DFT results

| Formula | Space group | Method | Surface oxygen vacancy formation energy [eV] |
|---|---|---|---|
| GdFe3(BO3)4 | P3121 | r2SCAN+U | 1.83 |